Compound	Symmetry	System	Functional	Remark	Result
Ba8Cr3N8	C2/m	-	r²SCAN	-	m_h* (6° from c*) 1.4 m₀; m_h* (6° from a) 2.3 m₀; hole effective mass along [010] 4.0 m₀
hafnium silicon telluride	P4/nmm	holes	r²SCAN + SOC	The undoped crystal's own electrons and holes change the coefficient by 10 μV/K or more up to 10²¹ per cm³ at 300 K, up to 10²¹ at 600 K and up to 10²¹ at 900 K, and the second set's often at heavier doping and lower temperature too. Those values, of which some even have their sign reversed, hang on the overlap, and on giving electrons and holes the same relaxation time. r2SCAN can close a real gap. HSE06 gives these bands no gap	S at carrier concentration 1e+18 cm⁻³ and T = 900 K -4 uV/K; S at carrier concentration 1e+19 cm⁻³ and T = 900 K -4 uV/K; S at carrier concentration 1e+20 cm⁻³ and T = 900 K -4 uV/K